Compound	Space group	Functional	Remark	Total magnetic moment [μB per formula unit]
La4Ni3PtO10	P-1	r2SCAN	another spin order may be lower	4.00